DFT results

YRh2Si2 (I4/mmm)
functional: PBEsol+DMFT
linear specific heat coefficient γ: 5.865 mJ/(mol K²)

Fe4GaAl5 (P4/mmm), (110) surface, 8.2 Å film
functional: PBEsol+DMFT
linear specific heat coefficient γ: 95.27 mJ/(mol K²)

molybdenum disilicide (MoSi2) (P4/mmm)
functional: PBEsol+DMFT
linear specific heat coefficient γ: 5.367 mJ/(mol K²)
experiment: MoSi2 (I4/mmm): Sommerfeld coefficient 0.57 mJ/(mol K²) (low-temperature specific heat)

Rh2In2Sn (P-3m1)
functional: PBEsol+DMFT
linear specific heat coefficient γ: 5.260 mJ/(mol K²)

HfMnGaC (P6̄m2)
functional: PBEsol+DMFT
linear specific heat coefficient γ: 15.588 mJ/(mol K²)

Pd₆SbTe₂ (I4mm), -0.5% biaxial strain in the (001) plane
functional: PBEsol+DMFT
linear specific heat coefficient γ: 9.486 mJ/(mol K²)

NiZn₂Si (I4/mmm), on the lattice of NiCu2Si
functional: PBEsol+DMFT
linear specific heat coefficient γ: 3.264 mJ/(mol K²)

MoPt2 (Immm)
functional: PBEsol+DMFT
linear specific heat coefficient γ: 4.710 mJ/(mol K²)

W₂Mo₂CrN₅ (P6̄m2), P3m1 order with 18% unlike pairs
functional: PBEsol+DMFT
linear specific heat coefficient γ: 28.16 mJ/(mol K²)

ZrTi₅AlP₂ (Amm2)
functional: PBEsol+DMFT
linear specific heat coefficient γ: 9.756 mJ/(mol K²)

V₂MoTe₆ (C2/m)
functional: PBEsol+DMFT
linear specific heat coefficient γ: 6.759 mJ/(mol K²)

Co₃Si (Pm3̄m), +1.5% biaxial strain in the (111) plane, other dimensions held
functional: PBEsol+DMFT
linear specific heat coefficient γ: 36.304 mJ/(mol K²)

TaNb₂WS₈ (Pmm2)
functional: PBEsol+DMFT
linear specific heat coefficient γ: 16.10 mJ/(mol K²)

MoW₂Se₃Te₃ (P3m1)
functional: PBEsol+DMFT
linear specific heat coefficient γ: 6.876 mJ/(mol K²)

Ni5Ge (Cmmm), (100) surface, 5.3 Å film
functional: PBEsol+DMFT
linear specific heat coefficient γ: 80.40 mJ/(mol K²)

TaV₂Ge₆ (C222), (001) face, 13.2 Å film
functional: PBEsol+DMFT
linear specific heat coefficient γ: 42.696 mJ/(mol K²)

Ba₂RuZnO₆ (Fm3̄m), +1% uniaxial strain along [111]
functional: PBEsol+DMFT
remark: not the ground state
linear specific heat coefficient γ: 48.03 mJ/(mol K²)

Y₃TiSn₂N₂ (P3m1)
functional: PBEsol+DMFT
linear specific heat coefficient γ: 9.968 mJ/(mol K²)

NiAl₂ (Fm3̄m), on the lattice of PdAl2
functional: PBEsol+DMFT
linear specific heat coefficient γ: 3.513 mJ/(mol K²)

RhAl₂ (I4/mmm)
functional: PBEsol+DMFT
linear specific heat coefficient γ: 1.950 mJ/(mol K²)

CaYTiPt₂ (I4̄m2)
functional: PBEsol+DMFT
linear specific heat coefficient γ: 13.625 mJ/(mol K²)

YMo5 (P4/mmm), on the lattice of ScMo5
functional: PBEsol+DMFT
linear specific heat coefficient γ: 11.448 mJ/(mol K²)

GeTi3C3Sn (Amm2)
functional: PBEsol+DMFT
linear specific heat coefficient γ: 9.096 mJ/(mol K²)

V₂CO (Cmcm)
functional: PBEsol+DMFT
linear specific heat coefficient γ: 5.948 mJ/(mol K²)